With r²SCAN, we obtain for Sc3CoIr2 (Cmmm, No. 65) a formation enthalpy of -0.87 eV per atom.